Simulation summary

Formula & Symmetry & Case & Theory & Remark & Lowest optical phonon at the zone centre (negative if imaginary) [cm⁻¹] \\
\hline
YPdSi & P6$_{3}$/mmc, #194 & - & DFT (r2SCAN) & doubtful: it relaxed to a cell whose proportions differ from the given one's by over 8% & 73.11 \\
Co$_{8}$Al$_{3}$C & P422, #89 & lattice fixed to that of W$_{8}$Al$_{3}$C & DFT (PBEsol) & - & -331.6 \\
Al$_{5}$N$_{4}$Sb & R3m, #160 & - & PET-MAD-S 1.6 (machine-learned potential) & - & 43.48 \\
BaRh$_{2}$Sn & R$\bar{3}$m, #166 & under uniaxial strain of -1.5% in the [0001] direction & DFT (r2SCAN) & - & 57.53 \\